compound & space group & method & result \\
\hline
BaCuGe3 & #107 & DFT-r2SCAN & ρ 6.56 g/cc; cohesive energy 3.88 eV atom⁻¹; density of states at the Fermi energy 0.19 per eV per atom \\
LaRe4Ge2 & #141 & DFT-r2SCAN & ρ 13.39 g/cc; energy above the convex hull of competing phases -4 meV per atom; density of states at the Fermi energy 0.36 per eV per atom \\
MgCdPb & #99 & DFT-r2SCAN & ρ 7.76 g/cc; energy above the convex hull of competing phases 46 meV per atom; cohesive energy 1.91 eV atom⁻¹; density of states at the Fermi energy 0.42 per eV per atom \\
LiBaGe2 & #62 & r2SCAN+rVV10 & ρ 4.75 g/cc; energy above the convex hull of competing phases -28 meV per atom; cohesive energy 3.62 eV atom⁻¹; density of states at the Fermi energy 0.22 per eV per atom \\
Ti2N2ICl & #25 & rev-vdW-DF2 & ρ 4.23 g/cc \\
FePd2Au & #139 & DFT-r2SCAN & ρ 12.87 g/cc; energy above the convex hull of competing phases 15 meV per atom; cohesive energy 4.22 eV atom⁻¹; density of states at the Fermi energy 0.39 per eV per atom \\
Ca5Fe3O12 & #2 & r2SCAN+U & ρ 4.02 g/cc; energy above the convex hull of competing phases 71 meV per atom; density of states at the Fermi energy 0.10 per eV per atom \\
OsBe2B3 & #160 & DFT-r2SCAN & ρ 8.81 g/cc; cohesive energy 5.60 eV atom⁻¹; density of states at the Fermi energy 0.22 per eV per atom \\